At the B3LYP level, perovskite potassium cobalt trifluoride shows a unit-cell volume (5 atoms) of 69.60 Å³ and a volume per atom of 13.92 Å³. At the HSEsol level, WTaGeSi3 (Amm2) shows a unit-cell volume of 168.5 Å³, a number of formula units Z of 2 and a volume per atom of 14.04 Å³. At the PBEsol level, D022 Pd3Ta (I4/mmm) shows a unit-cell volume (8 atoms) of 119.4 Å³. At the HSE12 level, CdPdPtGe2 (I-4m2) shows a unit-cell volume of 182.6 Å³ and a number of formula units Z of 2. According to SevenNet-l3i5 (machine-learned potential), AgPt (P4/mmm) has a unit-cell volume (Z = 1) of 33.60 Å³. According to PET-OMat-S (machine-learned potential), Sn2Ge2SeTe3 (Cm) has a unit-cell volume of 476.0 Å³ and a number of formula units Z of 2. At the PBE level, Sn3Si (P-4m2) shows a unit-cell volume of 127.8 Å³ and a number of formula units Z of 1. According to PET-OMat-S (machine-learned potential), Li2ReS3 (R-3c) has a unit-cell volume (hexagonal axes) of 536.1 Å³ and a number of formula units Z of 6. According to r²SCAN+rVV10, Ba7AsS5 (Cmcm) has a unit-cell volume (52 atoms) of 1797 Å³. At the PBEsol level, TiCrC2 (R-3m) shows a unit-cell volume (hexagonal axes) of 107.3 Å³ and a number of atoms in the cell of 12. According to LDA, NpMn2Si2 (P4/mmm) has a unit-cell volume (10 atoms) of 144.0 Å³. At the r²SCAN level, La2Ti4O11 (P6_3) shows a unit-cell volume (Z = 2) of 383.5 Å³.